First-principles data

At the DFT-HSE06 level, a configurationally random alloy of ZnGeAsP (I$\bar{4}$2d) shows a calculated band gap with spin-orbit coupling of 1.58 eV, a calculated least direct gap of 1.66 eV and a calculated gap bowing of 0.16 eV.

At the DFT-HSE06 level, Cr migration by the interstitial mechanism in Y3Al5O12 (Ia-3d) (garnet, charge +3, unpaired electrons: 3) shows a migration barrier (in all three dimensions) of 1.49 eV.

At the DFT-r2SCAN level, RhSr (Pnma) shows a largest spin moment within a sphere of 0.28 μB and a best other order less best altermagnet of -2.6 meV per magnetic atom.

At the DFT-r2SCAN level, MgLi$_{2}$SiS$_{4}$ (I$\bar{4}$) ((001) in-plane biaxial strain of -1%) (remark: doubtful) shows a hole mass (harmonic mean over directions) of 1.526 m_e.

At the PBEsol+SOC level, UCu2P2 (P-3m1) shows a net moment of 0.4 μB per atom.

According to r2SCAN+rVV10, C$_{10}$H$_{7}$CuN$_{7}$O (P$\bar{1}$) has a quadrupole coupling size (O) of 8.71 MHz and a highest NQR line (O) of 2.32 MHz.

According to DFT-r2SCAN, Ir$_{2}$RuY$_{5}$ (Pbam) has a permittivity at 633 nm (ε1) of 4.7 and a permittivity at 633 nm (ε2) of 21.

At the r2SCAN+rVV10 level, Ta$_{2}$Cs$_{4}$S$_{11}$ (Pca2$_{1}$) shows an energy above hull of 2 meV/atom, a cohesive energy of 4.30 eV/atom, a density of 4.10 g/cm³ and a formation energy with spin-orbit coupling of -1.141 eV/atom.

According to DFT-r2SCAN, RuTi$_{2}$Ge$_{2}$ (P4/mbm) has an electrons per atom (filled shells, Ti 3d) of 2.9, a band centre from the Fermi level (filled shells, Ti 3d) of -2.03 eV, an electrons per atom (filled shells, Ru 4d) of 7.4, a band centre from the Fermi level (filled shells, Ru 4d) of -2.54 eV, an electrons per atom (filled shells, Ge 4s) of 1.3 and a band centre from the Fermi level (filled shells, Ge 4s) of -9.72 eV.

According to DFT-r2SCAN, RhMn$_{3}$S$_{6}$ (R$\bar{3}$) has a resistivity times mean free path along worst axis of 54.7 ×10⁻¹⁶ Ω m².

At the PBEsol+DMFT level, PbNi$_{2}$Y (P6$_{3}$/mmc) shows a largest lasting moment of a d shell in the paramagnet of 0.066 μB, a largest instantaneous moment of a d shell of 0.983 μB and a mass enhancement of the quasiparticles of 1.254.

At the DFT-r2SCAN level, AlCu (P4/mmm) shows a density of states within about 0.2 eV of the Fermi level of 0.255 states/eV per atom and a mean Fermi velocity of 9.688 10⁵ m/s.